Calculations on orthorhombic CoNi<sub>3</sub>Al<sub>3</sub> in Imm2 with rMS-RPBEl yield a magnetic moment of 0.2 μB per atom. Calculations on rhombohedral Ge<sub>2</sub>P<sub>2</sub>S<sub>6</sub> in R-3 with r2SCAN+rVV10 yield a magnetic moment of 0.0 μB per atom.